- As2BaFe2 (space group I4/mmm, no. 139): HSE06 hybrid DFT largest eigenvalue of the hole effective mass tensor 8.4 m₀, valence-band density-of-states effective mass 1.6 m₀, 300 K effective density of valence-band states NV 5e+19 cm⁻³